Computed values

## Hf$_{2}$Au$_{2}$CuZnAl$_{2}$ [P$\bar{4}$m2, tetragonal]
r²SCAN results
volume of the unit cell (8 atoms): 133.5 Å³
volume per atom: 16.68 Å³

## Ga$_{2}$PAs [Pm, monoclinic]
SevenNet-l3i5 (machine-learned potential) results
volume of the unit cell: 265.7 Å³
number of formula units Z: 3

## Y$_{2}$PtCu [P4/mmm, tetragonal]
PET-MAD-S 1.6 (machine-learned potential) results
unit cell volume: 83.73 Å³
number of formula units Z: 1

## Sc$_{2}$Ir$_{3}$Zn [P$\bar{3}$m1, trigonal]
SG4 results
unit cell volume (6 atoms): 91.38 Å³
volume per atom: 15.23 Å³

## Na2GeN2 [I-42d]
HSE06 results
volume of the unit cell (20 atoms): 250.2 Å³
volume per atom: 12.51 Å³

## ZrC [R3m, rhombohedral]
PBE results
unit cell volume (hexagonal axes): 490.2 Å³
number of atoms in the cell: 30

## Ti$_{2}$CuAl$_{2}$ [I4mm, tetragonal]
vdW-DF3-opt2 results
unit-cell volume (Z = 2): 148.8 Å³

## AgSn2 [Pnnm]
HISS+SOC results
unit cell volume (6 atoms): 152.5 Å³

## Lu$_{3}$Ru$_{2}$Cu [P4/mmm, tetragonal]
r²SCAN results
unit cell volume (Z = 1): 111.2 Å³

## La$_{2}$Y$_{2}$AlGa$_{3}$ [P$\bar{4}$m2, tetragonal]
r²SCAN results
volume of the unit cell: 199.4 Å³
number of formula units Z: 1

## CdZn3Te4 [P3m1]
WC results
unit cell volume: 234.4 Å³
number of formula units Z: 1

## Y$_{4}$Ga$_{3}$Si [Cm, monoclinic]
PBEsol results
remark: doubtful: it relaxed to a cell whose proportions differ from the given one's by over 8%
unit cell volume: 361.9 Å³
number of formula units Z: 2

## alpha-PbO2-type GeO$_{2}$
r²SCAN results
unit cell volume (12 atoms): 109.6 Å³
volume per atom: 9.130 Å³

## VRhIn [P4/nmm]
r2SCAN+D3(BJ)-ATM results
volume of the unit cell: 97.53 Å³
number of atoms in the cell: 6

## FeGa$_{2}$Te$_{4}$ [P$\bar{4}$2m, tetragonal]
PBEsol results
remark: not the ground state
conventional cell volume: 204.0 Å³
number of formula units Z: 1
volume per atom: 29.14 Å³

## RbMnFeS3 [C2221]
r²SCAN results
conventional cell volume (24 atoms): 599.8 Å³

## Pt$_{2}$Ni$_{3}$In$_{4}$ [P3m1, trigonal]
HSE06 results
unit-cell volume: 157.9 Å³
number of atoms in the cell: 9
volume per atom: 17.55 Å³

## CdSnF$_{6}$ [R$\bar{3}$, rhombohedral]
r²SCAN results
cell volume (hexagonal axes, Z = 3): 359.8 Å³

## Hf$_{2}$CuC [P6$_{3}$/mmc, hexagonal]
AM05 results
volume of the unit cell: 119.8 Å³
number of formula units Z: 2
volume per atom: 14.97 Å³

## AlN [Fm-3m]
LDA results
cell volume V (8 atoms): 64.96 Å³

## LiCaPt2Al2 [P-3m1]
r2SCAN+rVV10 results
unit cell volume: 107.5 Å³
number of atoms in the cell: 6

## TaZr2CN2 [I4mm]
PET-OMAD-S (machine-learned potential) results
unit cell volume (12 atoms): 138.8 Å³

## TiIr$_{2}$Al$_{5}$ [I4/mmm, tetragonal]
r²SCAN results
unit cell volume (Z = 2): 238.2 Å³

## FeCoB$_{2}$ [Pmn2$_{1}$, orthorhombic]
PET-OMat-S (machine-learned potential) results
volume of the conventional unit cell (Z = 2): 62.90 Å³